First-principles data

Cs2F6LiNi [C2/m, monoclinic] by r²SCAN+U => effective electron mass at 3° to the a* axis 21 m_e, m_e* along b 33 m_e
B2 BeRh by r2SCAN meta-GGA => Δ_SC 0.026 meV, London length λ_L 26 nm, coherence length ξ 4200 nm, Sommerfeld constant γ including the electron-phonon factor (1 + λ) 4.0 mJ/(K² mol of formula units), N(E_F) for both spins 0.63 per eV per atom, free-carrier plasma frequency 8.8 eV
Ga4LaY3 [P4/mmm, tetragonal] by r2SCAN meta-GGA => La-5d N(E_F) per eV per La atom 0.52, La-4f N(E_F) per eV per La atom 0.12, Y-4d N(E_F) per eV per Y atom 0.48, Ga-4s N(E_F) per eV per Ga atom 0.063, Ga-4p N(E_F) per eV per Ga atom 0.27
SSeZr [Pmn2_1, orthorhombic] by r²SCAN+rVV10 => c-axis hole mass m_h,c 0.46 m_e, effective hole mass parallel to a 0.61 m_e, m_h* (∥ b) 1.1 m_e
Ag5PdZn6 [Immm, orthorhombic] by r2SCAN meta-GGA => absorptive part of the interband relative permittivity at 3 eV 8.9, absorptive part of the interband relative permittivity at 5 eV 3.9
hexagonal Nb3S4(10-10) contact to tetragonal AgAlS2(101) by r²SCAN+rVV10 with HSE06 band edges (remark: this method failed a lab check: a barrier's change between two metals on one substrate) => E_c − E_F at the interface 1.20 eV, E_F − E_v at the interface 1.99 eV
Cd2Pt [Cmcm, orthorhombic] by HSE06 hybrid DFT => theoretical energy band gap 0.00 eV
tin disulfide [R-3m, rhombohedral], antisite S on the Sn sublattice (S(Sn)), Wyckoff position 3a at (0, 0, 0), chemical potentials most favourable to the defect by r²SCAN+rVV10 with HSE06 band edges => formation energy (charge 0, Fermi level at VBM) 1.85 eV
Ca2Ni3RuSi4 [P-4m2, tetragonal] by r2SCAN meta-GGA => bare Drude plasma energy 4.23 eV, minimum unscreened ħω_p over polarizations 3.34 eV, lowest plasmon energy 17.31 eV, −ε_1/ε_2 at 633 nm 0.39, total solar absorptance of an opaque surface 40 %, T_lum (film thickness 10 nm) 30 %
Hf2O13Ti2V2 [Cmm2, orthorhombic], gap: G0W0 by derived from HSE06, and from the Bethe-Salpeter equation (on r²SCAN's bands, from G0W0's gap), with any spin-orbit correction => lowest bright exciton energy (incl. any SOC shift) 2.85 eV
In2SnSe5 [P1] by r²SCAN+rVV10 => average QTAIM atomic volume of In 21.5 Å3, average QTAIM atomic volume of Sn 22.3 Å3, average QTAIM atomic volume of Se 37.1 Å3
O3SrZn2 [Immm, orthorhombic], temp. 300 K by r2SCAN meta-GGA => cubic anharmonic force as a percentage of the harmonic force at classical thermal displacements 19, 100 × τ_4ph⁻¹/τ_total⁻¹ for heat-carrying modes 11, percentage contribution of tunneling to thermal conductivity 10
thortveitite (Sc2Si2O7) [C2/m] by r²SCAN+D3(BJ)-ATM => lowest optical phonon frequency at Γ (imaginary shown as negative) 138.7 cm^-1, orientationally averaged electronic relative permittivity ε_r,∞ 3.335, polarization-averaged long-wavelength refractive index 1.826 [observed: refractive index = 1.793 (thortveitite, single crystal, at 589 nm, middle principal value)]
CsNO2 [P3121] by r2SCAN meta-GGA => bandgap (r2SCAN, SOC not included) 2.79 eV
Hf7O16Ti [P1, triclinic], holes by r²SCAN + spin-orbit coupling => max. power factor/τ (T = 300 K) 12 ×10¹⁰ W/(m K² s), max. power factor/τ (T = 600 K) 22 ×10¹⁰ W/(m K² s), max. power factor/τ (T = 900 K) 25 ×10¹⁰ W/(m K² s)
Ga4P4SZn [R3m, rhombohedral] by PET-OMAD-S (machine-learned potential) => bulk modulus B 77 GPa
Cu2K3P2Rb [Pm, monoclinic] by r²SCAN+rVV10 => Cu–P nearest-neighbor distance 2.22 angstrom, K–P nearest-neighbor distance 3.31 angstrom, nearest-neighbour K–K distance 3.33 angstrom, Rb–K nearest-neighbor distance 3.34 angstrom
Cu5Ga3 [Cmmm, orthorhombic] by r2SCAN meta-GGA => E_f -0.06 eV/atom
BiBrO2Sr [Cmcm, orthorhombic], temp. 600 K by r2SCAN meta-GGA => lattice thermal conductivity 1.7 W m⁻¹ K⁻¹, lattice thermal conductivity κ_l in the absence of isotopic disorder 1.7 W m⁻¹ K⁻¹, lattice thermal conductivity of a polycrystal with 100 nm grains 1.5 W m⁻¹ K⁻¹, phononic thermal diffusivity 0.88 mm²/s, isochoric heat capacity per unit volume 1.88 MJ/(m³ K), specific-heat-weighted anharmonic phonon linewidth in percent of frequency 5.5
Nb3O20TaV4 [Pm, monoclinic] by r2SCAN meta-GGA => V–O nearest-neighbor distance 1.68 angstrom, Nb–O nearest-neighbor distance 1.89 angstrom, Ta–O nearest-neighbor distance 1.92 angstrom
Bi2Mg9Te6 [P-4m2, tetragonal] by r²SCAN+rVV10 => E_f -0.81 eV/atom
NbNi2 [P6/mmm] by HISS => lowest optical phonon frequency at Γ (imaginary shown as negative) -55.89 cm^-1
AgAt2Tl [I4/mcm, tetragonal] by r²SCAN+rVV10 => in-plane (ab) hole effective mass 1.1 m_e, c-axis hole mass m_h,c 0.60 m_e
CaCoMnP2 [I-4m2, tetragonal] by HSE06 hybrid DFT => theoretical band gap in one spin channel 0.74 eV
CoSb2 [Pnnm] by HSE06 + spin-orbit coupling => 300 K conductivity-to-relaxation-time ratio (undoped) 360 ×10¹⁸ per Ω m s, 600 K conductivity-to-relaxation-time ratio (undoped) 360 ×10¹⁸ per Ω m s, 900 K conductivity-to-relaxation-time ratio (undoped) 360 ×10¹⁸ per Ω m s
Cl6PdPu [C2/m, monoclinic] by r²SCAN+rVV10 shifted to the HSE06 gap => theoretical absorption onset energy minus bandgap 0.02 eV, threshold energy for direct absorption of 10 per micrometer 2.16 eV, ideal solar cell efficiency η (thickness L = 0.5 μm, direct absorption) 22.4 %
C6H10Cu4I4N8S2 [P-1, triclinic] by r²SCAN+rVV10 => valence-band hole effective mass at an angle of 2° to a 2.3 m_e, hole effective mass at 10° from the normal to the ac plane 47 m_e
HfV2O6 [Cm] by r²SCAN+U => occupation n_5d per Hf atom 1.6, centre of gravity of the occupied Hf 5d states with respect to the top of the valence band -4.94 eV, occupation n_3d per V atom 2.9, centre of gravity of the occupied V 3d states with respect to the top of the valence band -3.78 eV, occupation n_2p per O atom 4.9, centre of gravity of the occupied O 2p states with respect to the top of the valence band -4.10 eV
LuO3V perovskite by r²SCAN+U => saturation magnetisation μ_0M_s 0.43 T
Na2Ni(SeO4)2·2H2O [P-1, triclinic] by r²SCAN+U => ΔE_hull 0.0 meV/atom, crystal density 3.51 g/cc
AgBi2CuSe4 [I-4, tetragonal], 4 GPa by PBEsol+U => cell volume per atom 27.0 A^3/atom
AuO2Sr [C2/m, monoclinic] by r2SCAN meta-GGA => high-frequency dielectric constant 5.79, lattice contribution to the static dielectric constant 8.05, refraction index 2.41, birefringence δ 0.484, normal-incidence reflectivity from ε_∞ 0.171, electronic contribution to the polarizability 9.29 Å³ per formula unit